Simulation summary

formula  symmetry  theory  peak figure of merit with holes at 600 K for the lattice scaled from 300 K
MgBeSi2P4  I-4  derived from AMSET without the carriers' screening of phonons (r2SCAN's bands fitted to HSE06's, with spin-orbit coupling), and from the phonons' Boltzmann equation (r2SCAN+rVV10)  0.127